First-principles data

r²SCAN+D3(BJ)-ATM gives MgCdS2 (#160) a cell volume V (hexagonal axes) of 569.8 Å³ and a number of formula units Z of 6.